First-principles data

HSE06 with spin–orbit coupling gives monoclinic Pb1 Se3 (space group P2₁/m, no. 11) a undoped Seebeck coefficient (third, 300 K) of -128 μV/K, a undoped Seebeck coefficient (third, 600 K) of -109 μV/K and a undoped Seebeck coefficient (third, 900 K) of -108 μV/K.
r2SCAN+rVV10 gives monoclinic S1 Se4 Sn3 Te1 (space group Cm, no. 8) (at the lattice parameters of Pt₃Se₄TeS) a lowest optical phonon at the zone centre (negative if imaginary) of 10.83 cm⁻¹.
r2SCAN+rVV10 gives the tetragonal CdSnP₂(110)/tetragonal ZnSnP₂(110) heterojunction (remark: not checked against measurements) a valence offset (film less substrate) of -0.04 eV and a conduction offset (film less substrate) of -0.49 eV.
r2SCAN+rVV10 predicts that monoclinic B2 Ba1 Se4 (space group Cc, no. 9) (T/K = 300) has a cubic forces at classical thermal displacements percent of harmonic of 15, a four phonon percent of heat carrying phonons scattering of 13 and a tunnelling percent of conductivity of 14.
r2SCAN predicts that orthorhombic Ag1 F8 Li2 Ru1 (space group Cmmm, no. 65) has a magnetic moment of 0.0 μB per atom.
vdW-DF2 gives MnCoZn4 (space group P4/mmm) a calculated band gap of 0.0 eV.
r2SCAN with spin–orbit coupling gives monoclinic Ca2 Ga1 O6 Ta1 (space group C2/m, no. 12) a r2SCAN gap with the coupling of 4.59 eV.
r2SCAN predicts that Ba8PtIn2 (space group C2/m) has an electrons per atom (filled shells, Ba 5p) of 6.0, a band centre from the Fermi level (filled shells, Ba 5p) of -14.54 eV, an electrons per atom (filled shells, Pt 5d) of 9.5, a band centre from the Fermi level (filled shells, Pt 5d) of -3.17 eV, an electrons per atom (filled shells, In 5s) of 1.7 and a band centre from the Fermi level (filled shells, In 5s) of -5.01 eV.